Calculated properties

At the r²SCAN level, In8La2Rh (P4/mmm, no. 123) shows a unit cell volume of 277.9 Å³ and a number of atoms in the cell of 11.